Cs2Li2NbTe4 (C222)
functional: r2SCAN+rVV10
absolute local spin moment on Nb including SOC: 0.69 μ_B
net μ_spin (SOC): 1.00 μB per formula unit

Ni2FeTe2 (P21/m)
functional: r²SCAN
absolute local spin moment on Ni including SOC: 0.27 μ_B
absolute local spin moment on Fe including SOC: 2.94 μ_B
net μ_spin (SOC): 2.94 μB per formula unit

GdZnInTe₃ (Cmcm, orthorhombic)
functional: r2SCAN+rVV10
absolute local spin moment on Gd including SOC: 7.00 μ_B

YIr₂O₆ (P-31m, trigonal)
functional: r²SCAN
absolute local spin moment on Ir including SOC: 0.54 μ_B
absolute local spin moment on O including SOC: 0.14 μ_B

FrCr5Te8 (C2/m)
functional: r2SCAN+rVV10
absolute local spin moment on Cr including SOC: 3.22 μ_B
absolute local spin moment on Te including SOC: 0.18 μ_B
net μ_spin (SOC): 15.19 μB per formula unit

LiCdWF₈ (I-4, tetragonal)
functional: r2SCAN+U
absolute local spin moment on W including SOC: 0.50 μ_B
net μ_spin (SOC): 0.99 μB per formula unit

Hf5CoRh4 (P4/mmm)
functional: r²SCAN
absolute local spin moment on Co including SOC: 1.64 μ_B

TlWOCl4 (C2/m)
functional: r2SCAN+U+rVV10
absolute local spin moment on W including SOC: 0.41 μ_B

Cs₂UBr₅F (Cm, monoclinic)
functional: r2SCAN+U
absolute local spin moment on U including SOC: 1.50 μ_B
net μ_spin (SOC): 1.89 μB per formula unit

Co₂RhIr₂ (P-3m1, trigonal)
functional: r²SCAN
absolute local spin moment on Co including SOC: 2.01 μ_B
absolute local spin moment on Rh including SOC: 0.27 μ_B
net μ_spin (SOC): 3.67 μB per formula unit

Ce₂PaO₄Se (P4/mmm, tetragonal)
functional: r2SCAN+U
absolute local spin moment on Ce including SOC: 0.95 μ_B
absolute local spin moment on Pa including SOC: 0.56 μ_B
net μ_spin (SOC): 2.85 μB per formula unit

PbCuF₄ (I4/mcm, tetragonal)
functional: r2SCAN+U
absolute local spin moment on Cu including SOC: 0.78 μ_B

Cs₃Pb₂NpSe₆ (C2/m, monoclinic)
functional: r2SCAN+rVV10
absolute local spin moment on Np including SOC: 2.61 μ_B

U₂Co₂₁B₆ (Fm-3m, cubic)
functional: r²SCAN
absolute local spin moment on U including SOC: 0.84 μ_B
net μ_spin (SOC): 23.47 μB per formula unit

MnAu₂F₈ (P-1, triclinic)
functional: r2SCAN+U+rVV10
absolute local spin moment on Mn including SOC: 3.17 μ_B
absolute local spin moment on Au including SOC: 0.25 μ_B

MnPt₅Cu₂ (I4/mmm, tetragonal)
functional: r²SCAN
absolute local spin moment on Mn including SOC: 4.06 μ_B
net μ_spin (SOC): 5.24 μB per formula unit

CsIrF6 (P-1)
functional: r²SCAN
absolute local spin moment on Ir including SOC: 0.79 μ_B

W5MnIr6 (Immm)
functional: r²SCAN
absolute local spin moment on W including SOC: 0.16 μ_B
absolute local spin moment on Mn including SOC: 3.39 μ_B

Tl₂FeCl₃F (Immm, orthorhombic)
functional: r2SCAN+U+rVV10
absolute local spin moment on Fe including SOC: 3.38 μ_B

AgHgUBr₆ (P-31c, trigonal)
functional: r2SCAN+rVV10
absolute local spin moment on U including SOC: 2.39 μ_B

Ni₂Pt₉Zn (P4/mmm, tetragonal)
functional: r²SCAN
absolute local spin moment on Ni including SOC: 1.00 μ_B

La₃FeAu (C2/m, monoclinic)
functional: r²SCAN
absolute local spin moment on La including SOC: 0.17 μ_B
absolute local spin moment on Fe including SOC: 2.51 μ_B

La₂Rh₃IrAs₄ (P-4m2, tetragonal)
functional: r²SCAN
absolute local spin moment on Ir including SOC: 0.14 μ_B
net μ_spin (SOC): 0.37 μB per formula unit

MnAt2 (P-3m1)
functional: r2SCAN+rVV10
absolute local spin moment on Mn including SOC: 4.54 μ_B